When B3 Ba4 N6 Na1 (Im$\bar{3}$m) is calculated with r²SCAN, the volume of the unit cell is 495.3 Å³ and the number of atoms in the cell is 28.

When C1 N2 Nb2 Zr1 (C2/m) is calculated with MACE-MPA-0 (machine-learned potential), the volume of the unit cell is 138.3 Å³ and the number of formula units Z is 2.

We ran r²SCAN on intermetallic Ni$_{9}$Cu$_{2}$Ga (P4/mmm) and found that its conventional cell volume is 129.8 Å³ and its number of formula units Z is 1.

We ran r²SCAN+SOC on the gallium indium nitride Ga$_{3}$InN$_{4}$ (P3m1) and found that its unit cell volume is 99.04 Å³ and its number of formula units Z is 1.

When S7 Sb2 (P$\bar{1}$) is calculated with PET-OMAD-S+D3(BJ) (machine-learned potential), the unit cell volume (18 atoms) is 407.3 Å³.

We ran r²SCAN+rVV10 on HgC$_{4}$N$_{2}$H$_{4}$Cl$_{2}$ (C2/m) and found that its unit cell volume (Z = 2) is 334.1 Å³.

When C2 N2 Se2 Sn1 (P$\bar{1}$) is calculated with rVV10, the volume of the unit cell (14 atoms) is 300.1 Å³.

We ran r²SCAN on In6AlSb7 (R3m) and found that its volume of the conventional unit cell (hexagonal axes) is 1443 Å³, its number of atoms in the cell is 42 and its volume per atom is 34.35 Å³.